First-principles data

Compound; Symmetry; Case; Functional; Remark; Result
ZrSiO4; I41/amd; substitutional aluminum on the silicon site; HSE06; shallow levels aren't counted; "highest stable charge state 1 e; lowest charge at which the defect is stable -1 e"
zinc-blende SiGe; -; complex formed by substitutional antimony on the silicon site and a silicon vacancy, an ordered alloy; HSE06; "Sb_Si–v_Si(+1) can rearrange into a lower defect; Sb_Si–v_Si can rearrange into a lower defect; shallow levels aren't counted"; highest stable charge state 1 e